First-principles data

When Ac3IO4 (space group P4/mmm) is calculated with r2SCAN, the mean on site force constant (Ac) is 202 N/m, the mean on site force constant (O) is 123 N/m and the mean on site force constant (I) is 26 N/m.
When AsMgMnO6 (space group P-31c) is calculated with r2SCAN+U, the mean on site force constant (Mg) is 110 N/m, the mean on site force constant (Mn) is 405 N/m, the mean on site force constant (As) is 352 N/m and the mean on site force constant (O) is 238 N/m.
We ran r2SCAN on La2OS2 (space group Pnma) and found that its mean on site force constant (La) is 146 N/m, its mean on site force constant (O) is 121 N/m and its mean on site force constant (S) is 87 N/m.
We ran r2SCAN+rVV10 on BaK4S8V2 (space group Ibam) and found that its mean on site force constant (K) is 26 N/m, its mean on site force constant (Ba) is 77 N/m, its mean on site force constant (V) is 414 N/m and its mean on site force constant (S) is 124 N/m.
We ran r2SCAN on K2HgCl4·H2O (space group Pbam) and found that its mean on site force constant (K) is 30 N/m, its mean on site force constant (Hg) is 104 N/m, its mean on site force constant (O) is 551 N/m, its mean on site force constant (H) is 274 N/m and its mean on site force constant (Cl) is 49 N/m.
When O1-CoO2 (space group P-3m1) is calculated with r2SCAN+U+rVV10, the mean on site force constant (Co) is 532 N/m and the mean on site force constant (O) is 262 N/m.
We ran r2SCAN+U on FeMoO7V (space group P-1) and found that its mean on site force constant (Fe) is 223 N/m, its mean on site force constant (V) is 760 N/m, its mean on site force constant (Mo) is 946 N/m and its mean on site force constant (O) is 260 N/m.
We ran r2SCAN on CaGaB3O7 (space group Cmme) and found that its mean on site force constant (Ca) is 84 N/m, its mean on site force constant (Ga) is 324 N/m, its mean on site force constant (B) is 504 N/m and its mean on site force constant (O) is 373 N/m.
We ran r2SCAN on HfO6PdSr2 (space group P2_1/c) and found that its mean on site force constant (Sr) is 103 N/m, its mean on site force constant (Pd) is 600 N/m, its mean on site force constant (Hf) is 375 N/m and its mean on site force constant (O) is 195 N/m.
We ran r2SCAN on AuCuS (space group Cmcm) and found that its mean on site force constant (Cu) is 88 N/m, its mean on site force constant (Au) is 137 N/m and its mean on site force constant (S) is 199 N/m.
We ran r2SCAN+rVV10 on Cu3NbSe2Te2 (space group Cmm2) and found that its mean on site force constant (Cu) is 81 N/m, its mean on site force constant (Nb) is 314 N/m, its mean on site force constant (Te) is 142 N/m and its mean on site force constant (Se) is 145 N/m.
When RuO(SO4) (space group C2/c) is calculated with r2SCAN, the mean on site force constant (Ru) is 515 N/m, the mean on site force constant (S) is 1130 N/m and the mean on site force constant (O) is 349 N/m.
We ran r2SCAN+rVV10 on vacancy-ordered double perovskite cesium tellurium chloride (space group Fm-3m) and found that its mean on site force constant (Cs) is 25 N/m, its mean on site force constant (Te) is 218 N/m and its mean on site force constant (Cl) is 52 N/m.
We ran r2SCAN on AlB3Ba3O9 (space group R-3) and found that its mean on site force constant (Ba) is 119 N/m, its mean on site force constant (Al) is 263 N/m, its mean on site force constant (B) is 599 N/m and its mean on site force constant (O) is 301 N/m.
When Cs4Ga2Se5 (space group P-1) is calculated with r2SCAN+rVV10, the mean on site force constant (Cs) is 28 N/m, the mean on site force constant (Ga) is 157 N/m and the mean on site force constant (Se) is 91 N/m.
When α-zirconium oxide phosphate is calculated with r2SCAN, the mean on site force constant (Zr) is 389 N/m, the mean on site force constant (P) is 1011 N/m and the mean on site force constant (O) is 339 N/m.
We ran r2SCAN on Ba3Al2N4 (space group Pnna) and found that its mean on site force constant (Ba) is 93 N/m, its mean on site force constant (Al) is 308 N/m and its mean on site force constant (N) is 178 N/m.
When ScPS4 (scandium thiophosphate) (space group P-1) is calculated with r2SCAN+rVV10, the mean on site force constant (Sc) is 131 N/m, the mean on site force constant (P) is 379 N/m and the mean on site force constant (S) is 159 N/m.
We ran r2SCAN+rVV10 on Al2Te5 (space group C2/m) and found that its mean on site force constant (Al) is 127 N/m and its mean on site force constant (Te) is 93 N/m.
When CuLa3O6 (space group P2/m) is calculated with r2SCAN, the mean on site force constant (La) is 197 N/m, the mean on site force constant (Cu) is 375 N/m and the mean on site force constant (O) is 148 N/m.
When HfN5Ti5 (space group C2/m) is calculated with r2SCAN, the mean on site force constant (Hf) is 332 N/m, the mean on site force constant (Ti) is 209 N/m and the mean on site force constant (N) is 243 N/m.
We ran r2SCAN on γ-silicon nitride and found that its mean on site force constant (Si) is 472 N/m and its mean on site force constant (N) is 423 N/m.
We ran r2SCAN on K2C3O3N3H (dipotassium cyanurate) (space group Cmcm) and found that its mean on site force constant (K) is 35 N/m, its mean on site force constant (C) is 866 N/m, its mean on site force constant (O) is 404 N/m, its mean on site force constant (N) is 658 N/m and its mean on site force constant (H) is 258 N/m.
When GeInO6W (space group P4_2nm) is calculated with r2SCAN+U, the mean on site force constant (In) is 301 N/m, the mean on site force constant (Ge) is 358 N/m, the mean on site force constant (W) is 543 N/m and the mean on site force constant (O) is 250 N/m.
We ran r2SCAN on Ag2CoCr2S6 (space group C2/m) and found that its mean on site force constant (Ag) is 82 N/m, its mean on site force constant (Co) is 241 N/m, its mean on site force constant (Cr) is 183 N/m and its mean on site force constant (S) is 161 N/m.
We ran r2SCAN on Ba2F2S3Sn (space group Pnma) and found that its mean on site force constant (Ba) is 90 N/m, its mean on site force constant (Sn) is 235 N/m, its mean on site force constant (S) is 110 N/m and its mean on site force constant (F) is 55 N/m.
When InSbSe (space group Cm) is calculated with r2SCAN+rVV10, the mean on site force constant (In) is 126 N/m, the mean on site force constant (Sb) is 111 N/m and the mean on site force constant (Se) is 109 N/m.
When NaCl-type gallium telluride is calculated with r2SCAN, the mean on site force constant (Ga) is 40 N/m and the mean on site force constant (Te) is 62 N/m.
When As2Ca2OSr2 (space group I4/mmm) is calculated with r2SCAN+rVV10, the mean on site force constant (Sr) is 68 N/m, the mean on site force constant (Ca) is 114 N/m, the mean on site force constant (As) is 79 N/m and the mean on site force constant (O) is 121 N/m.
When GeRb2S3 (space group C2/m) is calculated with r2SCAN+rVV10, the mean on site force constant (Rb) is 29 N/m, the mean on site force constant (Ge) is 268 N/m and the mean on site force constant (S) is 117 N/m.
When YbOCl (space group R-3m) is calculated with r2SCAN+rVV10, the mean on site force constant (Yb) is 237 N/m, the mean on site force constant (O) is 187 N/m and the mean on site force constant (Cl) is 81 N/m.
We ran r2SCAN+rVV10 on Cu2CdSnTeSe3 (space group Cm) and found that its mean on site force constant (Cu) is 62 N/m, its mean on site force constant (Cd) is 83 N/m, its mean on site force constant (Sn) is 165 N/m, its mean on site force constant (Te) is 128 N/m and its mean on site force constant (Se) is 123 N/m.